1. ordered Mg4.5Cd0.5In (No. 164): MACE-MPA-0 (machine-learned potential) incompressibility 36 GPa
2. Ca2MgPd2 (No. 15): r2SCAN meta-GGA Fermi-level DOS projected onto Ca 3d orbitals (per eV per Ca atom) 0.35, Fermi-level DOS projected onto Pd 4d orbitals (per eV per Pd atom) 0.10